- AgBC4N4 (silver tetracyanoborate) (#215), +1.6% uniaxial strain along [001], other dimensions held: HSE06+BSE binding energy of the lowest direct exciton 1.960 eV, energy of the lowest bright exciton 4.337 eV, refractive index at 589 nm with excitons 1.697
- cubic potassium cadmium fluoride: G0W0+BSE binding energy of the lowest direct exciton 1.509 eV, energy of the lowest bright exciton 6.614 eV, onset of strong absorption (10 per μm) 6.383 eV, reflectance at 589 nm 3.799 %, refractive index at 589 nm 1.484 [experiment: KCdF3 (Pnma): refractive index 1.46 (at 589 nm)]
- Sr3V2O8 (strontium orthovanadate) (#12): HSE06+BSE binding energy of the lowest direct exciton 1.966 eV, energy of the lowest bright exciton 3.653 eV, refractive index at 589 nm with excitons 1.995
- ScSH (P-6m2), (11-20) surface, 3.5 Å film: HSE06+BSE binding energy of the lowest direct exciton 0.858 eV
- Si2CN4 (Aea2): G0W0+BSE binding energy of the lowest direct exciton 1.554 eV, refractive index at 589 nm with excitons 1.850
- ordered LiMg0.5Hg0.5F3 (#146), +2% uniaxial strain along [0001]: HSE06+BSE binding energy of the lowest direct exciton 1.442 eV, energy of the lowest bright exciton 3.656 eV, refractive index at 589 nm with excitons 1.635
- LiNbO3-type zinc metatitanate: HSE06+BSE binding energy of the lowest direct exciton 0.475 eV, energy of the lowest bright exciton 4.214 eV, refractive index at 589 nm with excitons 2.440
- NaHSe (Cc): HSE06+BSE binding energy of the lowest direct exciton 0.885 eV, energy of the lowest bright exciton 2.808 eV, onset of strong absorption (10 per μm) 2.723 eV, reflectance at 589 nm 11.54 %, refractive index at 589 nm 2.029
- BeSe (beryllium selenide) (#164): HSE06+BSE binding energy of the lowest direct exciton 0.552 eV, refractive index at 589 nm with excitons 2.498
- YOCl (yttrium oxychloride) (#59): HSE06+BSE binding energy of the lowest direct exciton 1.071 eV, energy of the lowest bright exciton 5.758 eV, refractive index at 589 nm with excitons 1.854
- BaGeAs2O8 (#12), -0.8% biaxial strain in the (001) plane: HSE06+BSE binding energy of the lowest direct exciton 0.749 eV, energy of the lowest bright exciton 4.341 eV, reflectance at 589 nm 9.311 %, refractive index at 589 nm 1.878